DFT results

[r2SCAN+rVV10] CaFeSi2O6 (space group C2/c) (remark: other calculations of this phase find no net moment): net magnetic moment = 4.0 μB/formula unit
[revTPSS] Mn2Au3 (space group I4/mmm) (remark: other calculations of this phase find no net moment): total spin moment = 8.37 μB/formula unit
[HSE06] CaNbO4 (space group P-1): total magnetic moment = 0.00 μB per formula unit
[r2SCAN+rVV10] Ac3InS6 (space group Cmc21): net moment m per formula unit = 0.00 Bohr magnetons
[r2SCAN+rVV10] Ti2VTeSe4 (space group P3) (remark: the magnetic order is undecided): total magnetic moment per formula unit = 0.76 μB
[PBEsol] Li6CoSn2 (space group P-62m) (remark: another spin order may be lower): total magnetic moment = 0.84 μB per formula unit
[BEEF-vdW] PrPdCu4 (space group F-43m) (remark: 4f moments left out): total magnetic moment per formula unit = 0.00 μB
[LAK] kagome-staircase Ni3V2O8: total spin moment = 2.00 μB/formula unit
[r²SCAN] LiCuF4 (space group I4/mcm): net magnetic moment = 0.00 μB/formula unit
[r2SCAN+rVV10] Zr2CrWTa4C8 (space group P-1) (remark: another spin order may be lower): total spin moment per formula unit = 2.16 μB
[r2SCAN+rVV10] kesterite Cu2ZnSnS4: magnetic moment = 0.00 μB per formula unit
[r2SCAN+rVV10] Ni2Co3V3B9N9Cl16 (space group P3m1) (remark: the magnetic order is undecided): magnetic moment = 4.00 μB/formula unit
[r²SCAN] K3B9C19N4 (space group R3m): total spin moment = 0.00 μB per formula unit
[SOGGA11] Co4FePtNi12 (space group P-1) (remark: another spin order may be lower): net moment = 16.89 μB/formula unit
[r2SCAN+rVV10] Ba2MgSe4 (space group C222): total spin moment = 0.00 μB per formula unit
[r2SCAN+U] UV2O6 (space group P42/mnm): magnetic moment per formula unit = 4.00 μB
[r²SCAN] Na3TiF8 (space group Cmcm): total spin moment per formula unit = 0.00 μB
[r²SCAN] Mn31TcN32 (space group I4/mmm): total magnetic moment = 1.45 μB/formula unit
[r2SCAN+U] Li2Co3TeO8 (space group C2/m): total magnetic moment = 3.00 μB per formula unit
[r2SCAN+rVV10] Pd2S3 (space group Pmmn): magnetic moment = 0.00 μB/formula unit
[r²SCAN] CoSn2 (space group I4/mcm): magnetic moment = 0.00 μB per formula unit
[r²SCAN] AgFe2SbTe4 (space group I-42m) (remark: not the ground state): total magnetic moment = 6.40 μB per formula unit
[r2SCAN+rVV10] SrTiF6 (space group R-3): net moment = 0.00 μB/formula unit
[r²SCAN] ErTaOs2 (space group P4/mmm) (remark: 4f moments left out): total magnetic moment = 0.00 μB/formula unit
[r2SCAN+U] GaCr8Ti7F48 (space group I4/mmm) (remark: the magnetic order is undecided): magnetic moment = 31.00 μB/formula unit
[r²SCAN] Pd5Ge4 (space group R-3): total magnetic moment = 0.00 μB/formula unit
[PBE+U] Gd3PtAu6B2 (space group R-3m) (remark: another spin order may be lower): net moment m per formula unit = 22.58 Bohr magnetons
[r²SCAN] SrCa4Mg4In (space group P4/m): magnetic moment per formula unit = 0.00 μB
[r²SCAN] Ti3W2C4N (space group R-3m): magnetic moment = 0.00 μB/formula unit
[r²SCAN] SrIn2O4 (space group Cmcm): magnetic moment per formula unit = 0.00 μB
[r²SCAN] NaPrPt2 (space group Fm-3m) (remark: 4f moments left out): magnetic moment per formula unit = 0.00 μB
[r2SCAN+rVV10] La3ScO (space group Pm-3m): net magnetic moment = 0.00 μB per formula unit